Computed values

crystal  symmetry  theory  result
Sn3Sb  P4/mmm, tetragonal  r2SCAN+rVV10  average Bader volume per Sn atom 27.3 Å3; average Bader volume per Sb atom 31.2 Å3
Co4B6O13  I-43m, cubic  r2SCAN+U  average Bader volume per Co atom 11.1 Å3; average Bader volume per B atom 1.2 Å3; average Bader volume per O atom 12.2 Å3
Cr2Pd9Au  P4/mmm, tetragonal  r²SCAN  average Bader volume per Cr atom 10.6 Å3; average Bader volume per Pd atom 15.7 Å3; average Bader volume per Au atom 17.3 Å3
Na5TaO5  C2/c  r²SCAN  average Bader volume per Na atom 8.8 Å3; average Bader volume per Ta atom 11.0 Å3; average Bader volume per O atom 19.1 Å3
Rb5AgBi2  P63/mmc  r2SCAN+rVV10  average Bader volume per Rb atom 35.3 Å3; average Bader volume per Ag atom 39.8 Å3; average Bader volume per Bi atom 70.2 Å3
Sc2CoAu  P4/mmm, tetragonal  r²SCAN  average Bader volume per Sc atom 11.0 Å3; average Bader volume per Co atom 21.4 Å3; average Bader volume per Au atom 26.7 Å3
Mn2VO5  C2/c, monoclinic  r2SCAN+U  average Bader volume per Mn atom 9.2 Å3; average Bader volume per V atom 7.6 Å3; average Bader volume per O atom 14.5 Å3
SrAu4In5  C2/m, monoclinic  r²SCAN  average Bader volume per Sr atom 20.0 Å3; average Bader volume per Au atom 29.0 Å3; average Bader volume per In atom 23.0 Å3
Hf2TaNi9  P4/mmm  r²SCAN  average Bader volume per Hf atom 11.9 Å3; average Bader volume per Ta atom 12.6 Å3; average Bader volume per Ni atom 12.6 Å3
CrP4  C2/m  r²SCAN  average Bader volume per Cr atom 10.1 Å3; average Bader volume per P atom 17.7 Å3
C8H16CuN8Ni  P-1  r2SCAN+rVV10  average Bader volume per Cu atom 9.9 Å3; average Bader volume per Ni atom 12.7 Å3; average Bader volume per C atom 9.4 Å3; average Bader volume per N atom 16.7 Å3; average Bader volume per H atom 5.0 Å3
C24H32N8O6S2  P-1, triclinic  r2SCAN+rVV10  average Bader volume per C atom 9.8 Å3; average Bader volume per H atom 5.5 Å3; average Bader volume per O atom 16.2 Å3; average Bader volume per N atom 13.8 Å3; average Bader volume per S atom 5.6 Å3
La2ScAl  P21/m, monoclinic  r²SCAN  average Bader volume per La atom 29.4 Å3; average Bader volume per Sc atom 20.7 Å3; average Bader volume per Al atom 34.4 Å3
ZrCrPt6  P4/mmm  r²SCAN  average Bader volume per Zr atom 11.2 Å3; average Bader volume per Cr atom 9.9 Å3; average Bader volume per Pt atom 17.3 Å3
Rb3GdSb2O6  P-3m1, trigonal  r²SCAN  average Bader volume per Rb atom 25.3 Å3; average Bader volume per Gd atom 14.6 Å3; average Bader volume per Sb atom 27.6 Å3; average Bader volume per O atom 16.7 Å3
Ba2AgAu4Zn3  P-4m2, tetragonal  r²SCAN  average Bader volume per Ba atom 26.0 Å3; average Bader volume per Ag atom 21.4 Å3; average Bader volume per Au atom 27.5 Å3; average Bader volume per Zn atom 16.1 Å3
CuGe12Si16P3  P1  r²SCAN  average Bader volume per Cu atom 15.7 Å3; average Bader volume per Ge atom 22.3 Å3; average Bader volume per Si atom 19.2 Å3; average Bader volume per P atom 23.6 Å3
K2WO2F4  C2/m, monoclinic  r²SCAN  average Bader volume per K atom 18.8 Å3; average Bader volume per W atom 8.6 Å3; average Bader volume per O atom 16.5 Å3; average Bader volume per F atom 14.2 Å3
Sr2CmOsO6  P21/c, monoclinic  r²SCAN  average Bader volume per Sr atom 16.6 Å3; Bader basin volume averaged over Cm sites 16.4 Å3; average Bader volume per Os atom 10.8 Å3; average Bader volume per O atom 13.7 Å3
Ca6MgPd2  Immm, orthorhombic  r²SCAN  average Bader volume per Ca atom 19.9 Å3; average Bader volume per Mg atom 56.9 Å3; average Bader volume per Pd atom 49.8 Å3
FePdAu  Cmcm, orthorhombic  r²SCAN  average Bader volume per Fe atom 11.2 Å3; average Bader volume per Pd atom 16.1 Å3; average Bader volume per Au atom 17.8 Å3
Am4Zr3O12  P-1, triclinic  r²SCAN  average Bader volume per Am atom 17.6 Å3; average Bader volume per Zr atom 10.6 Å3; average Bader volume per O atom 13.9 Å3
Ba8NiAu3  C222, orthorhombic  r²SCAN  average Bader volume per Ba atom 48.5 Å3; average Bader volume per Ni atom 39.6 Å3; average Bader volume per Au atom 51.0 Å3
Nd6Si4S17  P-1, triclinic  r²SCAN  average Bader volume per Nd atom 19.4 Å3; average Bader volume per Si atom 5.4 Å3; average Bader volume per S atom 29.0 Å3